Computed values

r2SCAN+rVV10 shifted to the HSE06 gap predicts that C2H8ClNS (P21/c) has a photon energy hν at the 1 per micron onset of direct absorption of 6.00 eV, a calculated absorption threshold measured from the band-gap energy of 0.01 eV, a photon energy hν at the 10 per micron onset of direct absorption of 6.92 eV, a direct-transition absorption coefficient α(589 nm) of 0.00 per μm and a maximum theoretical PV efficiency for a 0.5-micrometer-thick absorber (direct absorption only) of 0.0 %.
r2SCAN shifted to the HSE06 gap gives Sr$_2$Sc$_2$(B$_2$O$_5$)(BO$_3$)$_2$ (P$\bar{1}$) a photon energy hν at the 1 per micron onset of direct absorption of 6.65 eV, a calculated absorption threshold measured from the band-gap energy of 0.18 eV, a photon energy hν at the 10 per micron onset of direct absorption of 6.95 eV, a direct-transition absorption coefficient α(589 nm) of 0.00 per μm and a maximum theoretical PV efficiency for a 0.5-micrometer-thick absorber (direct absorption only) of 0.0 %.
r2SCAN shifted to the HSE06 gap predicts that SrVSbO$_6$ (P$\bar{3}$1c) has a photon energy hν at the 1 per micron onset of direct absorption of 3.42 eV, a calculated absorption threshold measured from the band-gap energy of 0.18 eV, a photon energy hν at the 10 per micron onset of direct absorption of 3.71 eV, a direct-transition absorption coefficient α(589 nm) of 0.00 per μm and a maximum theoretical PV efficiency for a 0.5-micrometer-thick absorber (direct absorption only) of 1.6 %.
r2SCAN+rVV10 shifted to the HSE06 gap predicts that ZnCl2 (P42/nmc) has a photon energy hν at the 1 per micron onset of direct absorption of 5.43 eV, a calculated absorption threshold measured from the band-gap energy of 0.03 eV, a photon energy hν at the 10 per micron onset of direct absorption of 6.33 eV, a direct-transition absorption coefficient α(589 nm) of 0.00 per μm and a maximum theoretical PV efficiency for a 0.5-micrometer-thick absorber (direct absorption only) of 0.0 %.